At the r2SCAN+rVV10 and r2SCAN level, F₅GeSb (#1) shows a k²_max (thickness-shear mode) of 35.0 %, a maximum effective transverse piezoelectric stress constant of a clamped thin film of 0.72 C m⁻² and a maximum energy harvesting figure of merit of 3.2 GPa.